Simulation summary

MgCdBe2Se4 (space group I-42m)
functional: r2SCAN+rVV10
magnetic moment: 0.00 μB/formula unit

Mn2V4Si3Ge2 (space group Ibam)
functional: DFT-PBE
remark: another spin order may be lower
total spin moment: 5.09 μB per formula unit

CrPt2Pd (space group P4/mmm)
functional: DFT-r2SCAN
remark: other calculations of this phase find no net moment
total spin moment: 2.98 μB per formula unit

Ga8O11F2 (space group C2/m)
functional: r2SCAN+rVV10
total magnetic moment per formula unit: 0.00 μB

Ti3Mo3Re (space group Pnma)
functional: DFT-r2SCAN
total magnetic moment per formula unit: 0.00 μB

KAgYBr6 (space group C2)
functional: r2SCAN+rVV10
net moment per formula unit: 0.00 μB

Mo6CoIr (space group Pm-3)
functional: DFT-r2SCAN
remark: another spin order may be lower
total spin moment per formula unit: 2.90 μB

La2Os2I (space group P63/mmc)
functional: r2SCAN+rVV10
net magnetic moment: 0.18 μB/formula unit

Mg4Co (space group C2/c)
functional: DFT-HSE06
remark: another spin order may be lower
net magnetic moment: 1.39 μB per formula unit

IrCo5Ag2 (space group Amm2)
functional: DFT-HSE06
remark: another spin order may be lower
total moment μ_tot: 11.45 μB per formula unit

CuAg24Sn7 (space group Imm2)
functional: DFT-r2SCAN
total magnetic moment: 0.00 μB/formula unit

MoFeP (space group Pnma)
functional: DFT-r2SCAN
remark: the magnetic order is undecided
total magnetic moment per formula unit: 0.00 μB

Sc2VTe5 (space group R-3m)
functional: r2SCAN+rVV10
remark: the magnetic order is undecided
net magnetic moment per f.u.: 1.25 μB

Fe2VSn (space group Fm-3m)
functional: r2SCAN+D3
remark: in its own antiferromagnetic order
total magnetic moment per formula unit: 0.00 μB

B7Se3 (space group C2/m)
functional: r2SCAN+rVV10
magnetic moment: 0.00 μB/formula unit

YRhAl4 (space group Cmcm)
functional: DFT-PBE
total magnetic moment per formula unit: 0.00 μB

Cs2LiScBr6 (space group R-3m)
functional: DFT-r2SCAN
total spin moment: 0.00 μB/formula unit

MgSiTe3 (space group P-1)
functional: DFT-PBEsol
total spin moment: 0.00 μB/formula unit

Ba6Bi6ICl29 (space group C2)
functional: HSEsol
magnetic moment per formula unit: 0.00 μB

RbNiRuBr6 (space group P312)
functional: r2SCAN+U+rVV10
net magnetic moment: 0.00 μB/formula unit

LiCo3O5 (space group P-1)
functional: r2SCAN+U
magnetic moment per formula unit: 0.00 μB

Li8V9O12(AsO4)7 (space group P1)
functional: r2SCAN+U
remark: the magnetic order is undecided
net magnetic moment per f.u.: 8.00 μB

MnCrO3 (space group Cc)
functional: r2SCAN+U
total magnetic moment per formula unit: 0.00 μB

CrPb3SeTe3 (space group R3m)
functional: DFT-HSE06
remark: another spin order may be lower
net moment: 4.0 μB/formula unit

NaCo3O6 (space group Cmcm)
functional: DFT-r2SCAN
total magnetic moment: 0.00 μB/formula unit

BaMn2O4 (space group P21/c)
functional: r2SCAN+U+rVV10
net moment per formula unit: 0.00 μB

PrSn2 (space group Cmmm)
functional: HSE03
remark: other calculations of this phase find no net moment
net moment: 2.10 μB/formula unit

Ge7PF32 (space group I-43m)
functional: optB86b-vdW
net moment: 0.00 μB/formula unit

cesium trifluorostannate (space group R3m)
functional: DFT (LDA)
total magnetic moment per formula unit: 0.00 μB

LaPdP (space group P6_3/mmc)
functional: DFT-r2SCAN
net magnetic moment: 0.00 μB per formula unit

rock salt erbium monoantimonide (space group Fm-3m)
functional: r2SCAN+rVV10
remark: 4f moments left out
net magnetic moment: 0.00 μB per formula unit

Mn3Fe3Pd2Ni4 (space group P2/m)
functional: DFT-PBEsol
remark: another spin order may be lower
magnetic moment: 22.27 μB/formula unit